Computed values

r2SCAN run on Rh8Zn (#139) finished: conventional cell volume (18 atoms) = 247.9 Å³, volume per atom = 13.77 Å³